First-principles data

According to r²SCAN+rVV10, amorphous Zr0.67Si0.33O1.41N0.4 (remark: a learned potential made the glass) has a vibrational entropy at room temperature of 2.03 k_B per atom and a zero point energy EZP of 80.8 meV/atom.

According to r2SCAN meta-GGA, Co2MgLa2 in Immm, orthorhombic has a convex hull distance ΔE_hull of 138 meV/atom, an atomization energy per atom of 3.75 eV per atom, a N(EF) of 0.48 per eV per atom, an unenhanced Sommerfeld coefficient γ of 5.65 mJ/(mol K²) and a ρ_calc of 6.08 g/cc.

At the r2SCAN meta-GGA level, CuIn2SeS3 in P1 shows a constant-volume heat capacity (Cv, 50 K) of 59.5 J/(mol K), a constant-volume heat capacity (Cv, 100 K) of 107.1 J/(mol K), a constant-volume heat capacity (Cv, 200 K) of 149.8 J/(mol K), a constant-volume heat capacity (Cv, 298 K) of 162.4 J/(mol K), a constant-volume heat capacity (Cv, 600 K) of 171.5 J/(mol K) and a constant-volume heat capacity (Cv, 1000 K) of 173.6 J/(mol K).

At the r2SCAN meta-GGA level, Mo2HoKO8 in Pbcn, orthorhombic shows a S_vib(50 K) of 28 J/(mol K), a S_vib(100 K) of 86 J/(mol K), a S_vib(200 K) of 192 J/(mol K), a S_vib(298 K) of 275 J/(mol K), a S_vib(600 K) of 451 J/(mol K) and a S_vib(1000 K) of 595 J/(mol K).

According to r2SCAN meta-GGA, Nb3Be3Ga2 in Cmcm has a convex hull distance ΔE_hull of 18 meV/atom, an atomization energy per atom of 4.91 eV per atom, a N(EF) of 0.28 per eV per atom, an unenhanced Sommerfeld coefficient γ of 5.28 mJ/(mol K²) and a ρ_calc of 6.89 g/cc.

According to r2SCAN meta-GGA, KLiPO3F·H2O in P21/c, monoclinic has a S_vib(50 K) of 17 J/(mol K), a S_vib(100 K) of 55 J/(mol K), a S_vib(200 K) of 124 J/(mol K), a S_vib(298 K) of 180 J/(mol K), a S_vib(600 K) of 305 J/(mol K) and a S_vib(1000 K) of 414 J/(mol K).

According to r2SCAN meta-GGA, Ru2Y3Si4 in C2/m, monoclinic has a convex hull distance ΔE_hull of 43 meV/atom, an atomization energy per atom of 5.74 eV per atom, a N(EF) of 0.43 per eV per atom, an unenhanced Sommerfeld coefficient γ of 9.18 mJ/(mol K²) and a ρ_calc of 5.71 g/cc.

According to r²SCAN+rVV10, Sr2Sb2Te in I4/mmm, tetragonal has a convex hull distance ΔE_hull of 95 meV/atom, an atomization energy per atom of 3.61 eV per atom, a N(EF) of 0.19 per eV per atom, an unenhanced Sommerfeld coefficient γ of 2.20 mJ/(mol K²), a ρ_calc of 5.48 g/cc and a ΔHf (incl. SOC) of -1.209 eV per atom.